formula, space group, functional, volume [Å³/atom]
Cs₂TaI₆, "Fm3̄m, no. 225", r2SCAN+rVV10, 42
CsEuAt3, Cmcm, r2SCAN+rVV10, 49